First-principles data

Compound	Space group	System	Method	Remark	Result
CrBr3	R-3	(10-17) surface, ending in Br over Br, Br, Cr, Br and Cr	r2SCAN+U+rVV10	-	atom-projected moment m of the Cr atoms closest to the surface 2.80 μ_B
CoIr4	I4/m	(100) surface, ending in half a plane of Co over Ir	DFT (r2SCAN)	-	atom-projected moment m of the Co atoms closest to the surface 2.15 μ_B
BiMnVO<sub>5</sub> (100) surface	#2	top layer BiO, then O	r2SCAN+U	-	atom-projected moment m of the Mn atoms closest to the surface 4.10 μ_B
D019 Fe<sub>3</sub>Ga (10-11) surface	#194	top layer 2 Fe, then FeGa	DFT (r2SCAN)	-	atom-projected moment m of the Fe atoms closest to the surface 2.91 μ_B
YbTaO4	P2/c	(010) surface, ending in 2 O over Yb	DFT (r2SCAN)	-	atom-projected moment m of the Yb atoms closest to the surface 0.92 μ_B
Gd2Zn6Ge3	P-62m	(10-10) surface, ending in Ge over Gd	DFT (r2SCAN)	-	atom-projected moment m of the Gd atoms closest to the surface 7.11 μ_B
Ta4FeP	P4/mcc	(001) surface, ending in half a plane of FeP over 4 Ta	DFT (r2SCAN)	-	atom-projected moment m of the Fe atoms closest to the surface 2.57 μ_B
6H-Ba<sub>3</sub>CoSb<sub>2</sub>O<sub>9</sub> (10-10) surface	-	top layer half a layer of Ba<sub>2</sub>Co<sub>2</sub>, then O	r2SCAN+U	-	atom-projected moment m of the Co atoms closest to the surface 2.36 μ_B
Cr<sub>2</sub>SnTeO<sub>8</sub> (112) surface	#65	top layer 4 O, then Cr<sub>2</sub>SnTe	r2SCAN+U	-	atom-projected moment m of the Cr atoms closest to the surface 2.27 μ_B
Ni3Cu	R-3m	(10-14) surface, ending in Ni3Cu over Ni3Cu	DFT (r2SCAN)	-	atom-projected moment m of the Ni atoms closest to the surface 0.82 μ_B
Ni(VO)<sub>2</sub>(PO<sub>4</sub>)<sub>2</sub> (10-1) surface	#14	top layer V, then 2 O	r2SCAN+U	-	atom-projected moment m of the V atoms closest to the surface 0.66 μ_B; atom-projected moment m of the Ni atoms closest to the surface 1.66 μ_B
Co2InTb	Pmma	(100) face, outermost layer half a plane of Co, subsurface TbCoIn	DFT (r2SCAN)	4f moments left out	atom-projected moment m of the Co atoms closest to the surface 2.03 μ_B
CeOs<sub>2</sub>B<sub>2</sub> (001) surface	#70	top layer Os, then CeB<sub>2</sub>	DFT (r2SCAN)	-	atom-projected moment m of the Ce atoms closest to the surface 0.72 μ_B
NpPt (010) surface	#63	top layer Np, then Pt	DFT (r2SCAN)	-	atom-projected moment m of the Np atoms closest to the surface 3.77 μ_B
K<sub>2</sub>NaMoF<sub>6</sub> (210) surface	#225	top layer half a layer of K<sub>2</sub>F<sub>2</sub>, then NaMoF<sub>4</sub>	r2SCAN+U	-	atom-projected moment m of the Mo atoms closest to the surface 1.61 μ_B
LiFe6Ge4	R-3m	(01-12) surface, ending in half a plane of Li over Fe	DFT (r2SCAN)	-	atom-projected moment m of the Fe atoms closest to the surface 2.84 μ_B